At the r2SCAN level, rhombohedral HgIn4SnS8 (No. 160) shows an electric field gradient Vzz at Sn of -3.46 ×10²¹ V/m² and an EFG asymmetry (Sn) of 0.00.

At the MS1 level, L11-ordered AuCu(11-20) (12.7 Å thin film) shows a DOS near EF (about ±0.2 eV) of 0.331 states/eV per atom.

At the r2SCAN with HSE06 band edges level, Ca on Ga's site in Ca3Ga2N4 (C2/c) (in the growth that favours it most) (remark: further charges may be stable) shows a defect formation energy at mid-gap of 1.67 eV.

At the HSE06+SOC level, p-type carriers in monoclinic In3SiF7 (No. 8) shows a largest ratio of power factor to scattering time at 300 K of 18 ×10¹⁰ W/(m K² s), a largest ratio of power factor to scattering time at 600 K of 33 ×10¹⁰ W/(m K² s) and a largest ratio of power factor to scattering time at 900 K of 43 ×10¹⁰ W/(m K² s).

According to PBEsol, KNa2LaI6 (R3) has a lowest zone-center optical phonon frequency (negative if imaginary) of 26.45 1/cm, a mean clamped-ion dielectric constant of 3.546, a long-wavelength refractive index n∞ averaged over polarisation directions of 1.883 and a signed birefringence (nε − nω) of 0.008.

At the r2SCAN level, monoclinic Ba3MoS6 (No. 5) shows a magnetic moment of 0.00 μ_B/atom.

At the r2SCAN+D4 level, W4S9 (R3m) shows a bulk modulus of 41 GPa.

According to r2SCAN+rVV10, amorphous Sn0.64Mg0.29Ga0.07O1.68 (remark: a learned potential made the glass) has an optical dielectric constant of 3.92 and a static dielectric constant κ of 13.7.

At the r2SCAN+rVV10 level, Cs2AgAcCl6 (Fm-3m) shows an energy above the hull (EAH) of 62 meV per atom, an E_coh of 3.86 eV atom⁻¹, a crystallographic density Dx of 4.00 g/cc and a formation energy with SOC of -2.214 eV atom⁻¹.

At the PBEsol level, hexagonal CaAuAs (No. 186) (remark: without LO-TO splitting) shows a highest optical phonon frequency at Γ of 211 1/cm.

At the r2SCAN level, tetragonal BaPdIn3 (No. 107) shows an unscreened plasma energy of the conduction electrons of 5.00 eV, a minimum unscreened plasma energy over polarizations of 4.44 eV, a lowest-energy plasmon of 10.18 eV, a −ε′/ε″ (633 nm) of 0.96, a solar energy absorption of an opaque layer of 35 % and a fraction of daylight transmitted by a 10-nm-thick film of 40 %.

According to HSE06, tetragonal CuGaGeS4 (No. 82) has a computed minimum direct band gap of 2.76 eV and a computed band gap with SOC of 2.75 eV.

At the HSE06 level, orthorhombic CaAg7F12 (No. 71) shows a magnitude of the largest Ag magnetic moment within atomic spheres of 0.57 μB and a magnitude of the largest F magnetic moment within atomic spheres of 0.11 μB.

At the LDA level, rhombohedral ThOHBr (No. 166) shows a computed band-gap energy of 3.05 eV.

At the r2SCAN+rVV10 with HSE06 band edges level, the 2D heterostructure LaOI/MoSTe (remark: this method failed a lab check: barrier for holes) shows a valence band discontinuity ΔEv (positive if higher in MoSTe) of 2.25 eV.

At the r2SCAN level, orthorhombic Ac2CoSi3 (No. 69) shows an enthalpy of formation of -0.62 eV atom⁻¹.

According to r2SCAN, Mn substituting for Ti in Ti2TaSn (P42/mmc) (1 in 16) has a spin polarization around the Fermi energy of -3.53 % and a largest local magnetic moment (spin contribution) of 3.595 μB.

At the r2SCAN level, the Lu_Si defect in amorphous Si3N4 (averaged over sites, EF − Ev = 0, reservoirs hcp Lu and elemental Si) (remark: the same calculation in HSE06 failed its lab check in oxides; a learned potential made the glass) shows a defect formation energy (q = 0) of 1.22 eV and a defect formation energy (q = -1) of 1.40 eV.

At the HSE06+SOC level, monoclinic Y4TiO4Se4 (No. 12) shows an undoped Seebeck coefficient at 600 K in the density-of-states scattering model of -202 uV/K and an undoped Seebeck coefficient at 900 K in the density-of-states scattering model of -393 uV/K.

At the HSE06 level, the (10-10) surface of Ru3CuAl2 (P-3m1) (7.3 Å film) (remark: doubtful: it includes the strain energy of another functional's geometry) shows an E_surf of 2.15 J/m2.

According to PET-MAD-S 1.6 (machine-learned potential), orthorhombic Pd3Se (No. 63) has an enthalpy of formation of -0.20 eV atom⁻¹.

At the r2SCAN with HSE06 band edges level, the B_Ge defect in hexagonal Ca3Ge4 (No. 176) (Wyckoff position 2d (2/3, 1/3, 0.25), most favorable growth conditions for the defect) shows an energy of formation for net charge 0 with the electron chemical potential at the VBM of 1.68 eV and an energy of formation for net charge -1 with the electron chemical potential at the VBM of 1.70 eV.

According to r2SCAN+rVV10, orthorhombic Y3Ge4(001) covered by hexagonal Cr2AlC(0001) has an interface separation energy of 3.56 J/m2, a shortest distance across the interface of 2.44 Å and a work function of Cr2AlC minus that of Y3Ge4 of 0.30 eV.

At the DD-RSH-CAM level, the Ga_Zn defect in tetragonal ZnGa2SiAs4 (No. 121) shows a (+/0) thermodynamic transition level above the valence band edge of 1.79 eV and a (+/0) thermodynamic transition level below the conduction band edge of 0.00 eV.